compound & space group & system & theory & net moment change [Bohr magnetons] \\
\hline
bismuth manganite & Pnma, #62 & neutral manganese-site vacancy, under manganese-rich conditions & r2SCAN+U & -7 \\
Ba$_{5}$V$_{5}$O$_{14}$ & C2/m, #12 & neutral oxygen-site vacancy, 4i site at (0.33, 0, 0.01), O-rich conditions & r2SCAN+U & 0.0 \\
zinc metagermanate & Pnma, #62 & neutral germanium-site vacancy, under germanium-rich conditions & r²SCAN & 0.0 \\